First-principles data

| Crystal | Symmetry | Functional | Result |
|---|---|---|---|
| Ti<sub>2</sub>Ni<sub>3</sub>Al | P4/mmm | HSE06 hybrid DFT | unit cell volume 77.32 Å³; number of formula units Z 1 |
| Ti<sub>2</sub>RuB<sub>2</sub> | P4/mbm | optB86b-vdW | unit cell volume (10 atoms) 108.5 Å³ |